Zn4TeSe3 [P-43m], migration of the Se interstitial, path: the easiest that leads in all three directions by r2SCAN+rVV10 on a learned potential's paths → 3D migration barrier 0.74 eV
RuRhZnSn [F-43m] by r²SCAN → bulk modulus 200 GPa
Ce3Ru2In3 [C2/m] by r²SCAN → Drude plasma frequency 2.13 eV, RMS Fermi velocity 2.51 ×10⁵ m/s, electrical resistivity times electron MFP 30.0 ×10⁻¹⁶ Ω m², ω_p,min 1.73 eV, maximum plasma energy ħω_p 2.71 eV, ρ_0λ along the best axis 19.8 ×10⁻¹⁶ Ω m²
La2GaSn [P2_1/m] by r²SCAN → saturation magnetisation μ_0M_s 0.097 T, electron spin polarisation at ε_F 32 %
Ba3Mg7Ge4 [C2/m] by r²SCAN → Drude plasma frequency 1.91 eV, RMS Fermi velocity 3.32 ×10⁵ m/s, electrical resistivity times electron MFP 49.1 ×10⁻¹⁶ Ω m², ω_p,min 1.40 eV, maximum plasma energy ħω_p 2.31 eV, ρ_0λ along the best axis 36.3 ×10⁻¹⁶ Ω m²
C10H8Br2Cl2CuN2 [P2_1/c] by r2SCAN+rVV10 → electron DOS mass m_de 3.6 m0, electron effective density of states (Nc) at 300 K 1.7e+20 per cm³, energy separation to the next conduction band of the same spin 0.00 eV, energy separation to the opposite-spin conduction band minimum 1.38 eV, effective mass of holes 35 m0, hole DOS mass m_dh 13 m0
delafossite silver aluminate [R-3m], Al self-interstitial (Al_i) by DD-RSH-CAM (remark: further charges may be stable) → trap level E_t − E_v (3+/2+) 0.82 eV, trap depth E_c − E_t (3+/2+) 2.68 eV, trap level E_t − E_v (2+/+) 1.27 eV, trap depth E_c − E_t (2+/+) 2.23 eV
Sr2InGaS5 [Cmc2_1], p-type conduction by HSE06 + SOC → thermoelectric power at 300 K and a carrier density of 1e+18 cm⁻³ 574 uV/K, thermoelectric power at 300 K and a carrier density of 1e+19 cm⁻³ 380 uV/K, thermoelectric power at 300 K and a carrier density of 1e+20 cm⁻³ 211 uV/K, thermoelectric power at 300 K and a carrier density of 1e+21 cm⁻³ 90 uV/K
Ca8Mg8(AsO4)7(PO4)F8 [C2] by r2SCANh → magnetization M 0.00 μB/atom
SrAgSbS3 [P2_1/m], 121Sb Mössbauer parameters by r²SCAN → Sb isomer shift relative to InSb -8.39 mm/s, antimony nuclear quadrupole coupling e²Qq 5.29 mm/s, main component V_zz of the EFG tensor at Sb -12.1 ×10²¹ V/m², asymmetry parameter η of the Sb EFG tensor 0.03
Cs3Pm3PuS8 [R-3m] by r2SCAN+rVV10 → electron DOS mass m_de 15 m0, electron effective density of states (Nc) at 300 K 1.4e+21 per cm³, energy separation to the next conduction band of the same spin 0.09 eV, effective mass of holes 1.7 m0, hole DOS mass m_dh 3.1 m0, VB effective density of states at 300 K 1.4e+20 per cm³
lithium hexafluorozirconate (Li2ZrF6) [P2_1/c] by r²SCAN → calculated bandgap energy 7.05 eV